Calculations on L12 Ni3Mn [Pm-3m] with HISS (remark: doubtful: the run may have ended in a false, metastable or unconverged electronic or spin state) yield a net magnetic moment of 5.90 μB per formula unit.